Calculated properties

* K3Na5PbO6 (Pnma, no. 62): r²SCAN volume of the unit cell 1014 Å³, number of formula units Z 4
* half-Heusler ZrNiGe: r²SCAN+rVV10 volume of the unit cell (12 atoms) 199.2 Å³, volume per atom 16.60 Å³
* Pb4CoCuAg2N2 (I4/mmm): BEEF-vdW volume of the unit cell 427.4 Å³, number of atoms in the cell 20, volume per atom 21.37 Å³
* Al4PAs3 (Amm2, no. 38): PBE volume of the unit cell 365.4 Å³, number of formula units Z 2
* Pb2HfTiO6 (P4mm, no. 99): PBE volume of the unit cell 139.1 Å³, number of atoms in the cell 10, volume per atom 13.91 Å³
* Ti2Ni2AlBi (I-42d, no. 122): MACE-MPA-0 (machine-learned potential) volume of the unit cell 414.5 Å³, number of atoms in the cell 24, volume per atom 17.27 Å³
* SrBi2Se4 (Cmcm, no. 63): r²SCAN+rVV10 volume of the unit cell (28 atoms) 819.3 Å³
* Co2CrBr6 (Pnn2, no. 34): r²SCAN+U+rVV10 volume of the unit cell (18 atoms) 440.5 Å³, volume per atom 24.47 Å³
* Ir2Pt7 (P-31m, no. 162): r²SCAN+rVV10 volume of the unit cell (9 atoms) 133.9 Å³
* NbNiAs (Pnma, no. 62): PET-OMat-S (machine-learned potential) volume of the unit cell 173.5 Å³, number of atoms in the cell 12
* Co2RuNi2Al5 (P4mm, no. 99): SevenNet-l3i5 (machine-learned potential) volume of the unit cell (10 atoms) 122.9 Å³, volume per atom 12.29 Å³
* Cd4SSeTe2 (P2/m): PW91 volume of the unit cell 203.9 Å³, number of atoms in the cell 8
* Sr2Rh2Sn3 (C2/m, no. 12): r²SCAN volume of the unit cell (Z = 2) 343.4 Å³
* Ba2GaSe4 (P21/c, no. 14): PBE+D3 volume of the unit cell (56 atoms) 1679 Å³
* CaAl12Si4O27 (P-3, no. 147): r²SCAN+rVV10 volume of the unit cell 387.6 Å³, number of atoms in the cell 44
* KYTe2 (R-3m, no. 166): PBEsol volume of the unit cell (hexagonal axes, 12 atoms) 411.9 Å³
* Al3BAs3Sb (P3m1): r²SCAN+SOC volume of the unit cell (8 atoms) 177.4 Å³, volume per atom 22.17 Å³
* TaS2 (P63mc, no. 186): r²SCAN+rVV10 volume of the unit cell (Z = 2) 118.2 Å³
* β-In2Se3 (R-3m, no. 166): rev-vdW-DF2 volume of the unit cell (hexagonal axes, 15 atoms) 382.0 Å³, volume per atom 25.47 Å³
* MnTiF8 (C2/m, no. 12): r²SCAN+rVV10 volume of the unit cell (Z = 2) 235.4 Å³, volume per atom 11.77 Å³
* Rh2Ir2Pt (P-3m1, no. 164): r²SCAN volume of the unit cell 71.25 Å³, number of atoms in the cell 5, volume per atom 14.25 Å³
* Y2ZnSi2 (Immm, no. 71): vdW-DF3-opt1 volume of the unit cell (Z = 2) 197.6 Å³
* Cd2PtZn (P4/mmm, no. 123): MACE-MPA-0 (machine-learned potential) volume of the unit cell (Z = 1) 73.28 Å³
* CsZr2Cl9 (P-6m2, no. 187): PBE volume of the unit cell 454.6 Å³, number of atoms in the cell 12
* K2PmSmS4 (P2/m, no. 10): r²SCAN+rVV10 volume of the unit cell (8 atoms) 214.5 Å³, volume per atom 26.81 Å³
* LaAgInGa2 (Imm2, no. 44): BEEF-vdW volume of the unit cell 233.1 Å³, number of formula units Z 2
* PoSe2 (C2/m, no. 12): HSE06+D3(BJ) volume of the unit cell (Z = 2) 162.0 Å³
* Sc4RuPd2Zn (C2/m, no. 12): HSE06 volume of the unit cell (Z = 2) 283.6 Å³
* Ga9Al7O24 (R3, no. 146): r²SCAN volume of the unit cell (hexagonal axes) 1094 Å³, number of formula units Z 3, volume per atom 9.120 Å³
* 3C-AlN: r²SCAN volume of the unit cell (Z = 4) 83.29 Å³, volume per atom 10.41 Å³
* CaHgO2 (R-3m, no. 166): r²SCAN volume of the unit cell (hexagonal axes, Z = 3) 206.9 Å³
* TiVO4 (P21/c, no. 14): PBE+U volume of the unit cell (Z = 4) 267.1 Å³